crystal; space group; functional; result
monoclinic MnZr₅N₆; #12; DFT (r2SCAN); "mean Bader charge (Mn) 1.28 e; mean Bader charge (Zr) 2.06 e; mean Bader charge (N) -1.93 e"
orthorhombic La₄Ga₃Ge; #25; DFT (r2SCAN); "mean Bader charge (La) 1.25 e; mean Bader charge (Ga) -1.18 e; mean Bader charge (Ge) -1.47 e"
tetragonal Hf₄AlAs; #97; DFT (r2SCAN); "mean Bader charge (Hf) 0.71 e; mean Bader charge (Al) -0.79 e; mean Bader charge (As) -2.07 e"
Rb3Ca2PaTe6; C2/m; r2SCAN+rVV10; "mean Bader charge (Rb) 0.78 e; mean Bader charge (Ca) 1.48 e; mean Bader charge (Pa) 1.97 e; mean Bader charge (Te) -1.21 e"
orthorhombic SrMg₂Al; #63; DFT (r2SCAN); "mean Bader charge (Sr) 1.26 e; mean Bader charge (Mg) 0.82 e; mean Bader charge (Al) -2.89 e"
hexagonal YbNi₃Ga₂; #191; DFT (r2SCAN); "mean Bader charge (Yb) 1.41 e; mean Bader charge (Ni) -0.49 e; mean Bader charge (Ga) 0.04 e"
C4H12Cl4N2Pt; Cmce; r2SCAN+rVV10; "mean Bader charge (N) -1.10 e; mean Bader charge (H) 0.23 e; mean Bader charge (Pt) 0.52 e; mean Bader charge (C) 0.27 e; mean Bader charge (Cl) -0.53 e"
cubic Zr₆In₂S; #225; DFT (r2SCAN); "mean Bader charge (Zr) 0.74 e; mean Bader charge (In) -1.24 e; mean Bader charge (S) -1.93 e"